Simulation summary

According to r2SCAN, DyCo(CN)6 (dysprosium hexacyanocobaltate(III)) in No. 194 has an electric field gradient V_zz at Co of -0.171 ×10²¹ V/m², an electric field gradient asymmetry η at the cobalt nucleus of 0.00, a Co quadrupolar coupling constant C_Q (absolute value) of 1.74 MHz, a highest NQR transition frequency for Co of 0.373 MHz, an electric field gradient V_zz at C of -5.66 ×10²¹ V/m² and an electric field gradient asymmetry η at the carbon nucleus of 0.05.

According to r2SCAN, TaRuPdPt in No. 47 has an electric field gradient V_zz at Ta of -3.62 ×10²¹ V/m², a Ta quadrupolar coupling constant C_Q (absolute value) of 278 MHz, a highest NQR transition frequency for Ta of 59.1 MHz, an electric field gradient V_zz at Ru of -4.56 ×10²¹ V/m² and an electric field gradient asymmetry η at the ruthenium nucleus of 0.54.

According to r2SCAN, YAu2Ga in No. 194 has an electric field gradient V_zz at Y of -2.80 ×10²¹ V/m², an electric field gradient asymmetry η at the yttrium nucleus of 0.00, an electric field gradient V_zz at Ga of 8.28 ×10²¹ V/m², an electric field gradient asymmetry η at the gallium nucleus of 0.00, a Ga quadrupolar coupling constant C_Q (absolute value) of 34.2 MHz and a highest NQR transition frequency for Ga of 17.1 MHz.

According to r2SCAN, Y4MgAgAl2 in R-3m has an electric field gradient V_zz at Mg of -0.31 ×10²¹ V/m², an electric field gradient asymmetry η at the magnesium nucleus of 0.00, a Mg quadrupolar coupling constant C_Q (absolute value) of 1.49 MHz, a highest NQR transition frequency for Mg of 0.447 MHz, an electric field gradient V_zz at Ag of 1.83 ×10²¹ V/m² and an electric field gradient asymmetry η at the silver nucleus of 0.00.

At the r2SCAN level, Sr2ZnO3 in No. 62 shows an electric field gradient V_zz at Zn of 1.78 ×10²¹ V/m², an electric field gradient asymmetry η at the zinc nucleus of 0.57, a Zn quadrupolar coupling constant C_Q (absolute value) of 5.26 MHz and a highest NQR transition frequency for Zn of 1.49 MHz.

According to r²SCAN+rVV10, NaTlGaI3 in No. 11 has an electric field gradient V_zz at Ga of 3.90 ×10²¹ V/m², an electric field gradient asymmetry η at the gallium nucleus of 0.44, a Ga quadrupolar coupling constant C_Q (absolute value) of 16.1 MHz and a highest NQR transition frequency for Ga of 8.32 MHz.

According to r2SCAN, Rh2MoIn in No. 123 has an electric field gradient V_zz at In of -5.29 ×10²¹ V/m², an electric field gradient asymmetry η at the indium nucleus of 0.00, an In quadrupolar coupling constant C_Q (absolute value) of 98.7 MHz and a highest NQR transition frequency for In of 16.5 MHz.

At the r2SCAN level, Mg3Rh2AgIn3 in No. 189 shows an electric field gradient V_zz at Ag of 6.58 ×10²¹ V/m², an electric field gradient asymmetry η at the silver nucleus of 0.00, an electric field gradient V_zz at In of -6.61 ×10²¹ V/m², an electric field gradient asymmetry η at the indium nucleus of 0.62, an In quadrupolar coupling constant C_Q (absolute value) of 123 MHz and a highest NQR transition frequency for In of 19.9 MHz.

At the r2SCAN level, AcAuGa6 in No. 123 shows an electric field gradient V_zz at Ac of 4.19 ×10²¹ V/m² and an electric field gradient asymmetry η at the actinium nucleus of 0.00.

According to r²SCAN+rVV10, GaH2Br5 in No. 1 has an electric field gradient V_zz at Ga of 7.47 ×10²¹ V/m², an electric field gradient asymmetry η at the gallium nucleus of 0.74, a Ga quadrupolar coupling constant C_Q (absolute value) of 30.9 MHz and a highest NQR transition frequency for Ga of 16.8 MHz.

At the r²SCAN+rVV10 level, CsCaPSe4 in No. 11 shows an electric field gradient V_zz at Cs of 6.17 ×10²¹ V/m², an electric field gradient asymmetry η at the cesium nucleus of 0.57, a Cs quadrupolar coupling constant C_Q (absolute value) of 0.512 MHz, a highest NQR transition frequency for Cs of 0.106 MHz, an electric field gradient V_zz at Ca of 1.49 ×10²¹ V/m² and an electric field gradient asymmetry η at the calcium nucleus of 0.93.

According to r2SCAN, La3CuZn2 in No. 123 has an electric field gradient V_zz at Cu of -0.47 ×10²¹ V/m², an electric field gradient asymmetry η at the copper nucleus of 0.00, a Cu quadrupolar coupling constant C_Q (absolute value) of 2.53 MHz, a highest NQR transition frequency for Cu of 1.26 MHz, an electric field gradient V_zz at Zn of 0.33 ×10²¹ V/m² and an electric field gradient asymmetry η at the zinc nucleus of 0.00.